Rb<sub>3</sub>Ac<sub>2</sub>BiS<sub>6</sub> (C2/m) was studied in r2SCAN+rVV10 shifted to the HSE06 gap, where its refractive index at 589 nm (perpendicular to the ab plane) equals 2.27, its refractive index at 589 nm (along a) equals 2.43 and its refractive index at 589 nm (along b) equals 2.43.
Within r2SCAN+rVV10 shifted to the HSE06 gap, C6H5AgN2S (P2_12_12_1) is found to have a refractive index at 589 nm (along a) of 1.70, a refractive index at 589 nm (along b) of 2.10 and a refractive index at 589 nm (along c) of 1.86.
Within r2SCAN+rVV10 shifted to the HSE06 gap, C<sub>24</sub>H<sub>40</sub>O<sub>2</sub> (P-1) is found to have a refractive index at 589 nm (at 41° from a) of 1.60, a refractive index at 589 nm (at 49° from b) of 1.63 and a refractive index at 589 nm (at 25° from c) of 1.73.
Ra<sub>2</sub>MnPuO<sub>6</sub> (Fmmm) was studied in r2SCAN+U shifted to the HSE06 gap, where its refractive index at 589 nm (along a) equals 2.26, its refractive index at 589 nm (along b) equals 2.18 and its refractive index at 589 nm (along c) equals 2.32.
CaOBr<sub>2</sub> (Cm) was studied in r2SCAN shifted to the HSE06 gap, where its refractive index at 589 nm (at 21° from a) equals 1.76, its refractive index at 589 nm (along b) equals 1.78 and its refractive index at 589 nm (at 26° from c) equals 2.36.
C<sub>10</sub>H<sub>18</sub>AuClCuN<sub>4</sub>O<sub>4</sub> (C222<sub>1</sub>) was studied in r2SCAN+rVV10 shifted to the HSE06 gap, where its refractive index at 589 nm (along a) equals 1.58, its refractive index at 589 nm (along b) equals 1.70 and its refractive index at 589 nm (along c) equals 1.65.
Within r2SCAN+U shifted to the HSE06 gap, K<sub>2</sub>MnP<sub>2</sub>O<sub>7</sub> (P2<sub>1</sub>/c) is found to have a refractive index at 589 nm (perpendicular to the ab plane) of 1.61, a refractive index at 589 nm (along b) of 1.63 and a refractive index at 589 nm (along a) of 1.63.
Within r2SCAN+rVV10 shifted to the HSE06 gap, antimony thiophosphate (SbPS<sub>4</sub>) (P2<sub>1</sub>/m) is found to have a refractive index at 589 nm (at 11° from a) of 2.67, a refractive index at 589 nm (at 10° from c) of 2.99 and a refractive index at 589 nm (along b) of 4.32.
InSnS<sub>2</sub>Br (P2<sub>1</sub>/m) was studied in r2SCAN+rVV10 shifted to the HSE06 gap, where its refractive index at 589 nm (nearly perpendicular to the bc plane) equals 2.61, its refractive index at 589 nm (at 6° from c) equals 2.69 and its refractive index at 589 nm (along b) equals 2.88.
Within r2SCAN shifted to the HSE06 gap, Tl2NiPd3Se6 (P-3m1) is found to have a refractive index at 589 nm (across c) of 4.26 and a refractive index at 589 nm (along c) of 3.98.
Ba<sub>3</sub>Tm<sub>2</sub>O<sub>5</sub>Cl<sub>2</sub> (I4/mmm) was studied in r2SCAN shifted to the HSE06 gap, where its refractive index at 589 nm (across c) equals 1.90 and its refractive index at 589 nm (along c) equals 1.91.
K<sub>2</sub>CdUS<sub>4</sub> (P2/m) was studied in r2SCAN+rVV10 shifted to the HSE06 gap, where its refractive index at 589 nm (at 32° from c) equals 2.12, its refractive index at 589 nm (at 14° from a) equals 2.25 and its refractive index at 589 nm (along b) equals 2.39.
TlGe2VBr8 (P-3) was studied in r2SCAN+U+rVV10 shifted to the HSE06 gap, where its refractive index at 589 nm (across c) equals 2.46 and its refractive index at 589 nm (along c) equals 2.36.
Within r2SCAN+U shifted to the HSE06 gap, Ra<sub>2</sub>NiTe<sub>3</sub>O<sub>12</sub> (R-3m) is found to have a refractive index at 589 nm (across c) of 1.95 and a refractive index at 589 nm (along c) of 2.02.
Ra<sub>2</sub>YMoO<sub>6</sub> (Immm) was studied in r2SCAN+U shifted to the HSE06 gap, where its refractive index at 589 nm (along a) equals 2.43, its refractive index at 589 nm (along b) equals 2.34 and its refractive index at 589 nm (along c) equals 2.48.